Computed values

r²SCAN+rVV10 gives Pt2GeO6 (C2/m) (at 600 K) a 50% thermal conductivity accumulation frequency at 100 nm grain size of 105 1/cm and a 90% thermal conductivity accumulation frequency at 100 nm grain size of 225 1/cm. r²SCAN+rVV10 gives BaSr2SnCl8 (Pmmm) a first-neighbor distance r(Sn–Cl) of 2.96 Å, a first-neighbor distance r(Sr–Cl) of 3.00 Å and a first-neighbor distance r(Ba–Cl) of 3.10 Å. r²SCAN+rVV10 with HSE06 band edges predicts that a hexagonal Al5C3N (0001)/tetragonal AlInP2 (112) [zincblende (110)] heterostructure has a valence band offset ΔE_v (positive if lower in the substrate) of 0.306 eV and a conduction band offset ΔE_c (positive if lower in the substrate) of 0.420 eV. r2SCAN meta-GGA predicts that monoclinic Al1 Bi1 S2 (P2/c, No. 13) has a single-crystal elastic constant C11 of 223 GPa, a single-crystal elastic constant C12 of 21.3 GPa, a single-crystal elastic constant C13 of 41.3 GPa, a single-crystal elastic constant C22 of 134 GPa, a single-crystal elastic constant C23 of 52.1 GPa and a single-crystal elastic constant C33 of 119 GPa. r2SCAN meta-GGA predicts that tetragonal As1 Ba5 Ga2 (I4/mcm, No. 140) has a spontaneous magnetization of 0.086 T and a spin polarization at the Fermi level of 17 %. HSE06 hybrid DFT predicts that diffusion of interstitial sulfur in corundum Al2O3 (2+ charge state) (remark: this method missed its lab check) has an activation energy for 3D migration of 2.23 eV. rVV10 predicts that monoclinic Ge3 O4 (P21/c, No. 14) has a crystallographic density D_x of 4.881 g/cm3, a mean nearest-neighbour distance of 1.928 Å, a unit cell dimension a of 7.655 Å, a unit-cell parameter b of 4.616 Å, a c of 5.441 Å and an interaxial angle β in the conventional cell of 94.13 deg. r2SCAN meta-GGA gives a (001)-oriented surface of tetragonal Au1 Pt1 Zr1 (P-4m2, No. 115) a specific surface energy of 1.84 J/m2. r²SCAN+rVV10 gives rhombohedral Ho3 K3 S8 U1 (R-3m, No. 166) (remark: 4f levels left out) an energy above the ground-state hull of 16 meV atom⁻¹, a crystallographic density D_x of 4.54 g/cm3 and a total moment (4f moments not included) of 0.00 μB per formula unit. r2SCAN meta-GGA predicts that triclinic Mg1 Ni1 Zn3 (P1, No. 1) has a dip position in the reflection spectrum of 550 nm and a reflectance at the dip of 60 %. HSE06 hybrid DFT gives triclinic Ca1 Nb1 O6 V1 (P1, No. 1) a strong-absorption onset (α = 10 μm⁻¹) of 4.174 eV, a reflectivity at 589 nm of 13.75 %, an index of refraction at 589 nm of 2.179, an extinction coefficient at 589 nm of 0.000, an index of refraction at 193 nm of 2.622 and an extinction coefficient at 193 nm of 0.792. r2SCAN meta-GGA gives tetragonal Au1 La1 Pd1 Sn2 (I-4m2, No. 119) a CIELAB lightness L* of 75, an a* of 1, a b* (CIELAB color) of 6 and a chroma in the CIE L*a*b* colour space of 6. DFT (PBEsol) gives tetragonal F4 Gd3 Se2 (I4/mmm, No. 139) a C13 of 57.77 GPa, a C33 of 130.3 GPa, a C44 of 24.68 GPa, a maximum local spin moment of 6.746 μ_B, a Poisson's ratio (Hill) of 0.308 and a longitudinal sound velocity v_l (polycrystalline) of 4.252 km/s. HSE06+SOC gives electrons in YRh3Si2 (P6/mmm) a Seebeck coefficient (1e+18 cm⁻³ doping, 900 K) of -6 uV/K, a Seebeck coefficient (1e+19 cm⁻³ doping, 900 K) of -6 uV/K, a Seebeck coefficient (1e+20 cm⁻³ doping, 900 K) of -6 uV/K and a Seebeck coefficient (1e+21 cm⁻³ doping, 900 K) of -8 uV/K. r²SCAN+U gives tetragonal As1 Cr1 Mn1 O6 (P42nm, No. 102) an occupation n_4p per As atom of 1.1, a centre of gravity of the occupied As 4p states with respect to the top of the valence band of -6.86 eV, an occupation n_2p per O atom of 5.0 and a centre of gravity of the occupied O 2p states with respect to the top of the valence band of -3.99 eV. r2SCAN meta-GGA predicts that orthorhombic Ba1 S4 Sc2 (Cmcm, No. 63) has a Ba RMS displacement per axis at 298 K of 0.095 Å, a Sc RMS displacement per axis at 298 K of 0.089 Å and a S RMS displacement per axis at 298 K of 0.090 Å.